| crystal | space group | functional | remark | result |
|---|---|---|---|---|
| Bi₂O₂S | P-3m1 | HSE06 + SOC | - | undoped Seebeck coefficient (a, 900 K) -350 μV/K; undoped Seebeck coefficient (c, 900 K) -552 μV/K |
| IrBiAs | P21/c | r²SCAN + SOC | The undoped crystal's own electrons and holes change the coefficient by 10 μV/K or more up to 10¹⁸ per cm³ at 300 K, up to 10²⁰ at 600 K and up to 10²⁰ at 900 K, and the second set's often at heavier doping and lower temperature too. Those values hang on the gap, and on giving electrons and holes the same relaxation time. r2SCAN usually makes a gap too narrow. HSE06 gives these bands a gap of 0.35 eV | undoped Seebeck coefficient (best conducting, 300 K) 182 μV/K; undoped Seebeck coefficient (best conducting, 600 K) 118 μV/K; undoped Seebeck coefficient (best conducting, 900 K) -88 μV/K; undoped Seebeck coefficient (second, 300 K) -71 μV/K; undoped Seebeck coefficient (second, 600 K) -75 μV/K; undoped Seebeck coefficient (second, 900 K) 73 μV/K |
| HgCd3Te4 | P-43m | r²SCAN + SOC | The undoped crystal's own electrons and holes change the coefficient by 10 μV/K or more up to 10¹⁸ per cm³ at 600 K and up to 10¹⁹ at 900 K, and the second set's often at heavier doping and lower temperature too. Those values, of which some even have their sign reversed, hang on the gap, and on giving electrons and holes the same relaxation time. r2SCAN usually makes a gap too narrow. HSE06 gives these bands a gap of 0.82 eV | undoped Seebeck coefficient (300 K) -626 μV/K; undoped Seebeck coefficient (600 K) -305 μV/K; undoped Seebeck coefficient (900 K) -201 μV/K |
| TiGeTe4 | Cmc21 | r²SCAN + SOC | The undoped crystal's own electrons and holes change the coefficient by 10 μV/K or more up to 10¹⁸ per cm³ at 300 K, up to 10¹⁹ at 600 K and up to 10²⁰ at 900 K, and the second set's often at heavier doping and lower temperature too. Those values hang on the gap, and on giving electrons and holes the same relaxation time. r2SCAN usually makes a gap too narrow | undoped Seebeck coefficient (a, 300 K) -109 μV/K; undoped Seebeck coefficient (a, 600 K) -29 μV/K; undoped Seebeck coefficient (a, 900 K) 45 μV/K; undoped Seebeck coefficient (b, 300 K) -106 μV/K; undoped Seebeck coefficient (b, 600 K) -24 μV/K; undoped Seebeck coefficient (b, 900 K) 11 μV/K |
| Al₄GaSb₅ | Imm2 | r²SCAN + SOC | The undoped crystal's own electrons and holes change the coefficient by 10 μV/K or more up to 10¹⁸ per cm³ at 900 K, and the second set's often at heavier doping and lower temperature too. Those values hang on the gap, and on giving electrons and holes the same relaxation time. r2SCAN usually makes a gap too narrow. HSE06 gives these bands a gap of 1.38 eV | undoped Seebeck coefficient (a, 600 K) -381 μV/K; undoped Seebeck coefficient (a, 900 K) -256 μV/K; undoped Seebeck coefficient (b, 600 K) 85 μV/K; undoped Seebeck coefficient (c, 600 K) -142 μV/K; undoped Seebeck coefficient (c, 900 K) -74 μV/K |
| 3R-ZrCl₂ | - | HSE06 + SOC | - | undoped Seebeck coefficient (900 K) 142 μV/K |
| BiSe2 | C2/m | HSE06 + SOC | - | undoped Seebeck coefficient (best conducting, 300 K) -218 μV/K; undoped Seebeck coefficient (best conducting, 600 K) -70 μV/K; undoped Seebeck coefficient (best conducting, 900 K) -8 μV/K; undoped Seebeck coefficient (second, 300 K) -506 μV/K; undoped Seebeck coefficient (second, 600 K) -267 μV/K; undoped Seebeck coefficient (second, 900 K) -202 μV/K |
| Al₂SiO | I-42d | r²SCAN + SOC | The undoped crystal's own electrons and holes change the coefficient by 10 μV/K or more up to 10²⁰ per cm³ at 300 K, up to 10²¹ at 600 K and up to 10²¹ at 900 K, and the second set's often at heavier doping and lower temperature too. Those values hang on the overlap, and on giving electrons and holes the same relaxation time. r2SCAN can close a real gap. HSE06 gives these bands no gap | undoped Seebeck coefficient (300 K) 18 μV/K; undoped Seebeck coefficient (600 K) 26 μV/K; undoped Seebeck coefficient (900 K) 27 μV/K |
| MoWTe₄ | Cmm2 | HSE06 + SOC | - | undoped Seebeck coefficient (600 K) -140 μV/K; undoped Seebeck coefficient (900 K) -116 μV/K |
| stibnite Sb2S3 | Pnma | r²SCAN + SOC | - | undoped Seebeck coefficient (900 K) -426 μV/K |
| BeRh₅Mg₂B₂ | P4/mbm | r²SCAN + SOC | The undoped crystal's own electrons and holes change the coefficient by 10 μV/K or more up to 10²¹ per cm³ at 300 K, up to 10²¹ at 600 K and up to 10²¹ at 900 K, and the second set's often at heavier doping and lower temperature too. Those values hang on the overlap, and on giving electrons and holes the same relaxation time. r2SCAN can close a real gap | undoped Seebeck coefficient (300 K) 1 μV/K; undoped Seebeck coefficient (600 K) 4 μV/K; undoped Seebeck coefficient (900 K) 7 μV/K |
| alpha-ZrI2 | P21/m | r²SCAN + SOC | The undoped crystal's own electrons and holes change the coefficient by 10 μV/K or more up to 10¹⁸ per cm³ at 300 K, up to 10²⁰ at 600 K and up to 10²⁰ at 900 K, and the second set's often at heavier doping and lower temperature too. Those values, of which some even have their sign reversed, hang on the gap, and on giving electrons and holes the same relaxation time. r2SCAN usually makes a gap too narrow | undoped Seebeck coefficient (third, 300 K) 616 μV/K; undoped Seebeck coefficient (third, 600 K) 367 μV/K; undoped Seebeck coefficient (third, 900 K) 284 μV/K |
| In₂CuAsTe₂ | I-4m2 | r²SCAN + SOC | The undoped crystal's own electrons and holes change the coefficient by 10 μV/K or more up to 10¹⁹ per cm³ at 300 K, up to 10¹⁹ at 600 K and up to 10²⁰ at 900 K, and the second set's often at heavier doping and lower temperature too. Those values, of which some even have their sign reversed, hang on the gap, and on giving electrons and holes the same relaxation time. r2SCAN usually makes a gap too narrow. HSE06 gives these bands a gap of 0.44 eV | undoped Seebeck coefficient (600 K) -75 μV/K; undoped Seebeck coefficient (900 K) -88 μV/K |
| Sn₂Cd₂As₃P | C2 | r²SCAN + SOC | The undoped crystal's own electrons and holes change the coefficient by 10 μV/K or more up to 10¹⁸ per cm³ at 300 K, up to 10¹⁹ at 600 K and up to 10¹⁹ at 900 K, and the second set's often at heavier doping and lower temperature too. Those values, of which some even have their sign reversed, hang on the gap, and on giving electrons and holes the same relaxation time. r2SCAN usually makes a gap too narrow. HSE06 gives these bands a gap of 0.50 eV | undoped Seebeck coefficient (third, 300 K) -229 μV/K; undoped Seebeck coefficient (third, 600 K) -125 μV/K; undoped Seebeck coefficient (third, 900 K) -90 μV/K |
| Bi₂Se₂S | Immm | HSE06 + SOC | - | undoped Seebeck coefficient (300 K) -28 μV/K; undoped Seebeck coefficient (600 K) -30 μV/K; undoped Seebeck coefficient (900 K) -59 μV/K |
| BiInS2 | R-3m | r²SCAN + SOC | The undoped crystal's own electrons and holes change the coefficient by 10 μV/K or more up to 10²¹ per cm³ at 300 K, up to 10²¹ at 600 K and up to 10²¹ at 900 K, and the second set's often at heavier doping and lower temperature too. Those values, of which some even have their sign reversed, hang on the overlap, and on giving electrons and holes the same relaxation time. r2SCAN can close a real gap. HSE06 gives these bands no gap | undoped Seebeck coefficient (a, 600 K) -3 μV/K; undoped Seebeck coefficient (a, 900 K) -4 μV/K; undoped Seebeck coefficient (c, 300 K) -8 μV/K; undoped Seebeck coefficient (c, 600 K) -31 μV/K; undoped Seebeck coefficient (c, 900 K) -71 μV/K |
| BaS₃ | P-42₁m | r²SCAN + SOC | - | undoped Seebeck coefficient (900 K) -462 μV/K |
| GeSb₂Te₄ | Pbam | HSE06 + SOC | - | undoped Seebeck coefficient (300 K) -81 μV/K; undoped Seebeck coefficient (600 K) -50 μV/K; undoped Seebeck coefficient (900 K) -46 μV/K |
| orthorhombic inverse perovskite Sr₃SiO | - | HSE06 + SOC | - | undoped Seebeck coefficient (600 K) -3 μV/K; undoped Seebeck coefficient (900 K) -4 μV/K |
| 2H-MoTe₂ | - | r²SCAN + SOC | The undoped crystal's own electrons and holes change the coefficient by 10 μV/K or more up to 10¹⁹ per cm³ at 900 K, and the second set's often at heavier doping and lower temperature too. Those values, of which some even have their sign reversed, hang on the gap, and on giving electrons and holes the same relaxation time. r2SCAN usually makes a gap too narrow. HSE06 gives these bands a gap of 1.15 eV | undoped Seebeck coefficient (600 K) -296 μV/K; undoped Seebeck coefficient (900 K) -190 μV/K |
| BiAl₂As | I-42d | HSE06 + SOC | - | undoped Seebeck coefficient (600 K) -452 μV/K; undoped Seebeck coefficient (900 K) -273 μV/K |
| Cd₇MgTe₈ | F-43m | HSE06 + SOC | - | undoped Seebeck coefficient (900 K) -533 μV/K |
| AlCoMnTa | F-43m | r²SCAN + SOC | The undoped crystal's own electrons and holes change the coefficient by 10 μV/K or more up to 10¹⁹ per cm³ at 600 K and up to 10²⁰ at 900 K, and the second set's often at heavier doping and lower temperature too. Those values hang on the gap, and on giving electrons and holes the same relaxation time. HSE06 gives these bands a gap of 1.33 eV | undoped Seebeck coefficient (300 K) 212 μV/K; undoped Seebeck coefficient (600 K) 99 μV/K; undoped Seebeck coefficient (900 K) 27 μV/K |
| BaSrMgP2 | Cmc21 | HSE06 + SOC | - | undoped Seebeck coefficient (a, 900 K) -610 μV/K; undoped Seebeck coefficient (b, 900 K) -324 μV/K |